Computed values

According to Stillinger-Weber (force field), CdZnSSe [Pmm2, no. 25] has a volume of the conventional unit cell of 95.00 Å³ and a number of formula units Z of 1.

According to DFT (LDA), Ga3Al3P2Bi4 [P3m1, no. 156] has a volume of the conventional unit cell of 321.3 Å³, a number of formula units Z of 1 and a volume per atom of 26.78 Å³.

According to PET-OMat-S (machine-learned potential), ZnSiCl6 [R-3] has a volume of the conventional unit cell (hexagonal axes, 24 atoms) of 517.0 Å³.

At the DFT-PBEsol level, PtCd2Zn [P4/mmm, no. 123] shows a volume of the conventional unit cell of 68.99 Å³ and a number of formula units Z of 1.

According to DFT-PBEsol, BaAuSn [P-6m2, no. 187] has a volume of the conventional unit cell (Z = 1) of 87.80 Å³.

According to optB88-vdW, K3NaN4I2 [Cm] has a volume of the conventional unit cell (20 atoms) of 527.3 Å³ and a volume per atom of 26.37 Å³.

According to r²SCAN+rVV10, yttrium oxybromide [Pmmn, no. 59] has a volume of the conventional unit cell (Z = 2) of 142.0 Å³.

At the DFT-r2SCAN level, Sr3RhO5 [P4/mbm, no. 127] shows a volume of the conventional unit cell (18 atoms) of 262.4 Å³.

At the DFT-r2SCAN level, HfZr3Mo2Ge4 [Amm2, no. 38] shows a volume of the conventional unit cell of 354.4 Å³ and a number of formula units Z of 2.

At the PET-OMat-S (machine-learned potential) level, Nb7Ni [Im-3m, no. 229] shows a volume of the conventional unit cell (16 atoms) of 278.5 Å³.

According to HISS+SOC, CuInSn [P4_2/mmc, no. 131] has a volume of the conventional unit cell (6 atoms) of 128.3 Å³ and a volume per atom of 21.38 Å³.

At the DFT (LDA) level, Ba3O2Se [I4/mmm, no. 139] shows a volume of the conventional unit cell of 311.0 Å³ and a number of atoms in the cell of 12.

At the DFT-r2SCAN level, tantalum mononitride [P6_3/mmc, no. 194] shows a volume of the conventional unit cell of 86.13 Å³ and a number of atoms in the cell of 8.

According to DFT-r2SCAN, LaY3Hf3N8 [Cmc2_1, no. 36] has a volume of the conventional unit cell of 830.4 Å³ and a number of atoms in the cell of 60.

According to DFT-PBE, Y4Cr3B6 [R-3m, no. 166] has a volume of the conventional unit cell (hexagonal axes, Z = 3) of 541.3 Å³ and a volume per atom of 13.88 Å³.

At the r²SCAN+rVV10 level, ZnNiF6 [R-3] shows a volume of the conventional unit cell (hexagonal axes, Z = 3) of 257.0 Å³.